Calculated properties

DFT (PBEsol) predicts that GaSiO3 (P-31m) has a cell volume of 114.8 Å³, a number of atoms in the cell of 10 and a volume per atom of 11.48 Å³.
DFT (PBEsol) predicts that TbYIn$_2$Al$_4$ (P4/mmm) has a unit-cell volume of 162.9 Å³ and a number of formula units Z of 1.
r2SCAN meta-GGA gives NaGdCd$_{10}$O$_8$S$_4$ (P1) a unit cell volume of 454.6 Å³, a number of atoms in the cell of 24 and a volume per atom of 18.94 Å³.
DFT-LDA predicts that Mg$_6$CdHgZn$_4$O$_{12}$ (P1) (remark: doubtful: the cell isn't fully relaxed) has a cell volume V (24 atoms) of 296.8 Å³.
DFT (PBEsol) gives KHg$_4$Bi$_3$ (P4/mmm) a conventional cell volume of 251.3 Å³, a number of atoms in the cell of 8 and a volume per atom of 31.41 Å³.
vdW-DF-cx predicts that bismuth antimonide (Amm2) has a volume of the unit cell of 124.3 Å³ and a number of atoms in the cell of 4.
DFT (PBEsol) predicts that Sc$_3$RhIr$_2$Ge$_3$ (Amm2) has a unit cell volume (18 atoms) of 289.6 Å³.
r²SCAN+rVV10 gives K$_3$TaTe$_4$ (Cmc2$_1$) a unit cell volume (32 atoms) of 1225 Å³.
r2SCAN meta-GGA predicts that vanadyl molybdate (Pnma) has a cell volume of 369.9 Å³ and a number of formula units Z of 4.
r²SCAN+rVV10 predicts that Cu2MgSnTe4 (I-42m) has a volume of the conventional unit cell of 473.0 Å³, a number of atoms in the cell of 16 and a volume per atom of 29.56 Å³.
r²SCAN+D4 predicts that thorium oxide telluride (P4/nmm) has a cell volume V (6 atoms) of 131.0 Å³ and a volume per atom of 21.83 Å³.
r2SCAN meta-GGA predicts that ScCu$_2$GaO$_4$ (P$\bar{3}$m1) has a cell volume V (Z = 1) of 94.46 Å³.
DFT (PBEsol) predicts that Cd$_2$Hg$_2$Zn$_4$Se$_7$S (Pm) has a unit cell volume of 399.4 Å³ and a number of atoms in the cell of 16.
r²SCAN+rVV10 gives MgPdI$_4$ (Cm) a volume of the conventional unit cell of 1331 Å³ and a number of atoms in the cell of 36.
r²SCAN+rVV10 predicts that Tl$_2$CdCl$_4$ (Cmce) has a volume of the conventional unit cell (28 atoms) of 824.0 Å³.
r2SCAN meta-GGA gives K$_2$AuBi (Cmcm) a unit cell volume (16 atoms) of 567.7 Å³.